DFT results

Nb3O7F (Cmmm, No. 65); GGA-PBE; volume of the conventional unit cell: 270.7 Å³; number of formula units Z: 2
wurtzite MgTe (P63mc); r²SCAN; volume of the conventional unit cell (Z = 2): 135.3 Å³
La6C2N (C2/m, No. 12); GGA-PBEsol; volume of the conventional unit cell: 469.1 Å³; number of atoms in the cell: 18
Y8CoRhPd6Sb8 (F-43m, No. 216); r²SCAN+rVV10; volume of the conventional unit cell (96 atoms): 2224 Å³
La3BiAs2 (Immm); r²SCAN+SOC; volume of the conventional unit cell: 384.1 Å³; number of atoms in the cell: 12
In3BN2As2 (Cm, No. 8); PET-MAD-S 1.6 (machine-learned potential); volume of the conventional unit cell (Z = 2): 289.4 Å³
Mg4HgPbSe4Te2 (Cm, No. 8); HSE; volume of the conventional unit cell (24 atoms): 736.3 Å³
Ni2PdGa3 (Cmmm, No. 65); r²SCAN; volume of the conventional unit cell (12 atoms): 180.4 Å³; volume per atom: 15.03 Å³
K2CdHgCl6 (P4/mmm, No. 123); GGA-PBE; volume of the conventional unit cell: 289.1 Å³; number of formula units Z: 1
Zn3Al2Si3N8 (Pm, No. 6); GGA-PBEsol; volume of the conventional unit cell (Z = 1): 165.6 Å³
YNi3Cu2 (P6/mmm); LDA; volume of the conventional unit cell (Z = 1): 78.15 Å³
ScPdCuAl (F-43m, No. 216); r²SCAN; volume of the conventional unit cell: 246.2 Å³; number of atoms in the cell: 16
SnP2Se6 (P-31c, No. 163); r²SCAN+rVV10; volume of the conventional unit cell: 470.2 Å³; number of formula units Z: 2
V3NiIr2Ga2Al (Amm2, No. 38); r²SCAN; volume of the conventional unit cell: 244.6 Å³; number of atoms in the cell: 18; volume per atom: 13.59 Å³
Cs2PdBr4 (P4/mmm, No. 123); PET-OMAD-S (machine-learned potential); volume of the conventional unit cell: 284.5 Å³; number of formula units Z: 1
FeRhCoSi (F-43m, No. 216); OFR2; volume of the conventional unit cell (16 atoms): 190.5 Å³
LiCaZn2Ge2 (P-3m1, No. 164); r²SCAN; volume of the conventional unit cell (6 atoms): 110.0 Å³
Mn3GeN2 (P63/mmc, No. 194); SOGGA11; volume of the conventional unit cell: 122.7 Å³; number of formula units Z: 2
C14 TaCo2 (P63/mmc); EAM (force field); volume of the conventional unit cell: 156.2 Å³; number of formula units Z: 4; volume per atom: 13.01 Å³
AuGe2 (Fm-3m, No. 225); PW91+SOC; volume of the conventional unit cell (12 atoms): 251.8 Å³
ZnCdSb2O7 (Imma, No. 74); r²SCAN; volume of the conventional unit cell (Z = 4): 527.5 Å³
ZnSb2 (Pbca, No. 61); r²SCAN; volume of the conventional unit cell (Z = 16): 1488 Å³
Ba2NH (R3m, No. 160); PET-MAD-S 1.6+D3(BJ) (machine-learned potential); volume of the conventional unit cell (hexagonal axes, 12 atoms): 276.3 Å³
ErCoGe2 (Cmcm, No. 63); r²SCAN; volume of the conventional unit cell: 274.4 Å³; number of atoms in the cell: 16; volume per atom: 17.15 Å³